DFT results

Crystal & Symmetry & Method & Result \\
\hline
ScZrRh$_{2}$ & P4/mmm & r2SCAN & shortest Sc–Rh distance 2.82 Å; shortest Zr–Rh distance 2.82 Å \\
Lu2CrH6 & Fm-3m & r2SCAN & shortest Cr–H distance 1.70 Å; shortest Lu–H distance 2.40 Å \\